VSnS$_4$ (space group P-3m1) by LDA (remark: another spin order may be lower) -> total magnetic moment 0.98 μB per formula unit
YSc(BO$_3$)$_2$ (space group R-3) by r2SCAN -> net magnetic moment 0.00 μB per formula unit
Cr$_2$(SO$_4$)$_3$ (space group R-3) by rVV10 (remark: in its own antiferromagnetic order) -> magnetic moment 0.00 μB/formula unit
AgVSe$_2$ (space group Pbcm) by r2SCAN -> total magnetic moment per formula unit 0.00 μB
β-NiMn by WC -> total magnetic moment per formula unit 4.27 μB
GdRhSi (space group Pnma) by HISS (remark: other calculations of this phase find no net moment) -> magnetic moment 7.24 μB/formula unit
inverse spinel NiMn$_2$O$_4$ (space group Imma) by r2SCAN -> magnetic moment 6.00 μB per formula unit
Sr4CuO5 (space group P42/mmc) by r2SCAN -> net magnetic moment 0.00 μB per formula unit
Tb$_2$InGe$_2$ (space group P4/mbm) by r2SCAN (remark: 4f moments left out) -> net magnetic moment 0.00 μB per formula unit
NaAlTe2 (space group I-42d) by HSE06 -> magnetic moment per formula unit 0.00 μB
Mn2GeSiTe6 (space group R3) by r2SCAN -> net magnetic moment 8.0 μB per formula unit
HfW$_3$Cl$_{10}$ (space group Pnnm) by r²SCAN+rVV10 -> net magnetic moment 0.00 μB/formula unit
TiOCl (space group Pmmn) by SCAN (remark: in its own antiferromagnetic order) -> total spin moment 0.00 μB per formula unit
RbNbO$_2$F$_2$ (space group Ama2) by r2SCAN -> net moment 0.00 μB/formula unit
MnFeGe (space group Pmmn) by HSE06 (remark: other calculations of this phase find no net moment) -> net moment per formula unit 6.21 μB
Cu$_2$WO$_4$ (space group I4$_1$/a) by r2SCAN -> total spin moment 0.00 μB/formula unit